Computed values

r²SCAN gives the (10-12) facet of As4 Cu2 Mg2 Sr3 [No. 164] (terminated by half a plane of Sr over Cu) a surface formation energy of 0.7 J m⁻².
PET-MAD-S 1.6 (machine-learned potential) gives the (100) facet of Cl4 Cs2 O2 Ru1 [No. 139] (film 7.2 angstroms in thickness) a surface formation energy of 0.1 J m⁻².